Formula & Symmetry & Case & Method & Remark & Result \\
\hline
Y3ScO6 & R-3 & interstitial O, in the growth that favours it most & r²SCAN with HSE06 band edges & - & formation energy with Fermi level at valence band top (charge +2) 1.09 eV; formation energy with Fermi level at valence band top (charge +1) 1.09 eV; formation energy with Fermi level at valence band top (charge 0) 1.98 eV; formation energy with Fermi level at valence band top (charge -1) 4.84 eV; formation energy with Fermi level at valence band top (charge -2) 6.85 eV \\
trigonal Sn$_4$GeSi$_3$ & P3m1 & - & DFT-PBEsol & - & volume 27.0 Å³/atom \\
Fm-3m BaF2(111) on Fd-3m Si(111), fit 3 & - & - & r²SCAN+rVV10 with HSE06 band edges & - & valence offset (film less substrate) -5.11 eV; conduction offset (film less substrate) 2.60 eV \\
CoAl(110) on Pt2Si(112) (ThH2 structure) & - & - & r²SCAN+rVV10 & this method failed its lab check & work of separation 3.71 J/m²; work of adhesion (at most twice the metal's surface energy) 3.71 J/m²; contact angle 67 degrees \\
rhombohedral Ca$_2$Pd$_3$In & R$\bar{3}$m & - & DFT (r2SCAN) & - & bulk modulus 88 GPa \\
beta-Sn$_2$P$_2$O$_7$ & - & - & DFT (r2SCAN) & - & distance to the next valence band 0.08 eV \\
rhombohedral BeZnTe$_2$ & R3m & - & TASK & - & calculated band gap 2.89 eV \\
monoclinic ZnFeIn$_2$Ga$_2$O$_7$N & Cm & - & r²SCAN+U & - & shear modulus 66 GPa; Young's modulus 175 GPa \\
hexagonal Zr$_{10}$Ga$_3$Bi$_3$ & P$\bar{6}$2m & - & DFT (r2SCAN) & - & elongation of the equilibrium shape 1; flatness of the equilibrium shape 1.072; share of the equilibrium shape on its main form of face 35 %; mean surface energy of the equilibrium shape 1.47 J/m²; formation energy of a 5 nm particle -0.275 eV per atom; sphericity of the equilibrium shape 0.96 \\
ordered inverse spinel Mg$_2$TiO$_4$ & - & Ti$_{i}$ center, optimal growth conditions for forming the defect & r²SCAN with HSE06 band edges & - & formation energy with Fermi level at valence band top (charge +4) -12.70 eV; formation energy with Fermi level at valence band top (charge +3) -9.27 eV \\
ErMgPd & P-62m & - & DFT (r2SCAN) & - & volume 21.0 Å³/atom \\
tetragonal Sr$_3$Sc$_2$O$_6$ & I4/mmm & Mg$_{Sc}$ center & r²SCAN with HSE06 band edges & - & emission width at 300 K (electron capture at charge 0) 0.63 eV \\
monoclinic ScMgAg$_4$ & C2/m & - & DFT (r2SCAN) & - & resistivity times mean free path along worst axis 13.5 ×10⁻¹⁶ Ω m² \\
orthorhombic UWO$_5$ & P222$_1$ & - & r²SCAN+U & - & electrons per atom (filled shells, U 6d) 1.5; band centre from the valence band top (filled shells, U 6d) -5.41 eV; electrons per atom (filled shells, U 5f) 2.5; band centre from the valence band top (filled shells, U 5f) -2.80 eV; electrons per atom (filled shells, W 5d) 3.3; band centre from the valence band top (filled shells, W 5d) -5.31 eV \\
BiGaO$_3$(001) (Pcca) on GaN(11$\bar{2}$0) (P6$_3$mc) & - & - & r²SCAN+rVV10 & - & work of separation 1.98 J/m²; shortest distance across 1.89 Å; interface dipole 0.194 eV \\
monoclinic Ti$_2$Hf$_2$O$_7$ & C2/m & same cell size and shape as Lu$_2$Hf$_2$O$_7$ & DFT (r2SCAN) & - & onset of strong absorption (10 per μm) 4.272 eV; reflectance at 589 nm 11.68 %; refractive index at 589 nm 2.037; extinction coefficient at 589 nm 0.037; refractive index at 193 nm 2.256; extinction coefficient at 193 nm 0.973 \\